Calculated properties

Ti<sub>3</sub>Ag<sub>2</sub>In<sub>3</sub> in Immm by r²SCAN → 44 component of the elastic stiffness tensor in Voigt notation 71.2 GPa, 55 component of the elastic stiffness tensor in Voigt notation 69.7 GPa, 66 component of the elastic stiffness tensor in Voigt notation 57.7 GPa
SmCoSi in P4/nmm, P = 9 GPa by GGA-PBEsol → electronic DOS in a window of about ±0.2 eV centered on the Fermi energy 2.824 states/eV per atom, DOS spin polarization near E<sub>F</sub> 76.20 %, highest spin moment of any atom 5.436 μB
La<sub>3</sub>NiGe<sub>3</sub> in C2/m by r²SCAN (remark: metallic, and in good metals electrons carry most of the heat) → Pugh's ratio B/G 1.92, speed of longitudinal sound waves 4.12 km s⁻¹, S-wave velocity V<sub>S</sub> 2.29 km s⁻¹, v<sub>m</sub> 2.55 km s⁻¹, Θ<sub>D</sub> 262 K, minimum phonon thermal conductivity 0.58 W m-1 K-1
Mg<sub>2</sub>Pt<sub>4</sub>Zn<sub>3</sub> in C2/m by r²SCAN → Pt 5d orbital occupancy per atom 9.4, mean energy of the filled platinum 5d states measured from the Fermi level -3.24 eV, Zn 3d orbital occupancy per atom 10, mean energy of the filled zinc 3d states measured from the Fermi level -7.39 eV
InNb(PO4)2 in C2/m by r²SCAN → electron effective mass m* 1.60 m_0
Ti4MnGa3 in P4/mmm by r²SCAN → compression modulus 100 GPa
ordered Sn<sub>0.5</sub>Si<sub>0.5</sub>O<sub>2</sub> in I-4, P = 2.5 GPa by DSH → calculated bandgap 7.47 eV
CsLiRu2O8 in C2/m by r²SCAN → distance between the nearest ruthenium and oxygen atoms 1.71 Å, distance between the nearest lithium and oxygen atoms 2.04 Å, distance between the nearest cesium and oxygen atoms 3.12 Å
L12 VPt<sub>3</sub> by GGA-PBEsol → electrical resistivity at 300 K 16.0 μΩ cm
Cs<sub>2</sub>PaI<sub>5</sub>F in I4mm by r2SCAN+rVV10 → average QTAIM charge of Cs 0.85 e, average QTAIM charge of Pa 2.27 e, average QTAIM charge of I -0.65 e, average QTAIM charge of F -0.72 e
CuCrHfS<sub>4</sub> in Cm by r²SCAN → Cu 3d orbital occupancy per atom 9.7, DOS-weighted average of E − E<sub>VBM</sub> over occupied Cu 3d states -1.81 eV, Cr 3d orbital occupancy per atom 4.7, DOS-weighted average of E − E<sub>VBM</sub> over occupied Cr 3d states -2.49 eV, Hf 5d orbital occupancy per atom 2.6, S 3p orbital occupancy per atom 4.7
Sr<sub>2</sub>MnAs<sub>2</sub> in Ibam by r2SCAN+rVV10 → maximum atomic magnetic moment μ<sub>max</sub> 3.97 μB, saturation magnetic polarisation J<sub>s</sub> 0.00 T, energetic preference for ferromagnetism over the lowest-lying alternative ordering -225 meV per magnetic atom